Simulation summary

Compound	Space group	Functional	Remark	Result
ZrSe5	Cmcm	r²SCAN+rVV10	-	total magnetic moment per formula unit 0.00 μB
NiBe3P2	Pn-3m	r2SCAN	-	net moment 0.00 μB/formula unit
Bi3O3(AsO4)	R3m	r2SCAN	-	magnetic moment 0.00 μB/formula unit
U3NbSb5	P63/mcm	r2SCAN	the magnetic order is undecided	total magnetic moment per formula unit 3.30 μB
Ba2AsCl	I41/amd	HSEsol	-	net moment 0.00 μB/formula unit
RbMnVCl6	P312	r²SCAN+rVV10	another spin order may be lower	net magnetic moment 7.00 μB per formula unit
NaHoS2	R-3m	HSE06	not the ground state	magnetic moment per formula unit 4.0 μB
TaMo2O6	P42nm	r²SCAN+U	-	net magnetic moment 0.00 μB/formula unit
Y2Cu2Zn	Immm	r2SCAN	the magnetic order is undecided	net moment 0.37 μB/formula unit
NbTaTi2O8	C2/m	LDA	-	net magnetic moment 0.00 μB per formula unit
VCrF6	R-3	r2SCAN	-	net magnetic moment 5.00 μB per formula unit
Au2MnGeS4	I-4	LDA	-	net magnetic moment 0.00 μB/formula unit